Calculated properties

DFT-PBEsol gives CuGe2As3 in Imm2 a volume of the conventional unit cell (Z = 2) of 262.4 Å³.
r2SCAN+U predicts that TiGaO3 in No. 12 has a volume of the conventional unit cell (20 atoms) of 225.4 Å³ and a volume per atom of 11.27 Å³.
DFT-PBE gives B19 PtMo a volume of the conventional unit cell (4 atoms) of 61.48 Å³.
r2SCAN+D3(BJ)-ATM+SOC gives Sr4TeSe3 in No. 166 a volume of the conventional unit cell (hexagonal axes) of 767.7 Å³ and a number of atoms in the cell of 24.
MACE-MPA-0+D3(BJ) (machine-learned potential) predicts that CuSe2NbO7 in No. 63 has a volume of the conventional unit cell (44 atoms) of 596.5 Å³.
vdW-DF2 gives VTl3S4 in No. 217 a volume of the conventional unit cell of 491.0 Å³ and a number of atoms in the cell of 16.
DFT-PBE gives InPd5P in No. 123 a volume of the conventional unit cell (7 atoms) of 111.3 Å³.
rVV10 predicts that wurtzite CuH has a volume of the conventional unit cell of 33.28 Å³ and a number of formula units Z of 2.
DFT (LDA) predicts that BAs in No. 42 has a volume of the conventional unit cell (8 atoms) of 145.7 Å³.
PET-OMat-S (machine-learned potential) predicts that Cd5SeTe4 in No. 119 has a volume of the conventional unit cell of 700.0 Å³ and a number of formula units Z of 2.
DFT-PBEsol predicts that Nb3ZrC4 in No. 65 has a volume of the conventional unit cell (Z = 2) of 182.2 Å³.
DFT-r2SCAN predicts that EuHBr in No. 129 has a volume of the conventional unit cell of 124.6 Å³ and a number of formula units Z of 2.
DFT-r2SCAN gives BiAl2Ti4 in No. 123 a volume of the conventional unit cell of 502.0 Å³ and a number of atoms in the cell of 28.
DFT-r2SCAN predicts that TlMoO2F3 in P21 has a volume of the conventional unit cell (14 atoms) of 227.2 Å³.
RPBE predicts that Zn2SeTe in No. 115 has a volume of the conventional unit cell (4 atoms) of 109.6 Å³.
DFT-r2SCAN predicts that NiNdCaO4 in No. 107 has a volume of the conventional unit cell (14 atoms) of 167.6 Å³.